Computed values

With Meep, on r2SCAN, we obtain for Sc4CdZn3 (P4/mmm, #123) an ER of the wire-grid polarizer (WGP) at 193 nm of 16.1 dB and a wire-grid polarizer transmittance at 193 nm of 36 %.

Calculations on Ba2FeTaO6 (Fm-3m, #225) with r2SCAN+U yield an energy above hull (E_hull) of 0.0 meV/atom, a theoretical density of 7.54 g/cm^3 and a formation energy with SOC of -3.001 eV/atom.

With LDA, we obtain for W4IrPt3 (Fmm2) (+1.6% uniaxial strain along [010]) a theoretical energy gap of 0.00 eV.

With RPBE, we obtain for CuSe3Br (Pmna, #53) (remark: it relaxed far from the starting structure) a C33 of 23.2 GPa, a C44 of 8.4 GPa and a C66 of 2.4 GPa.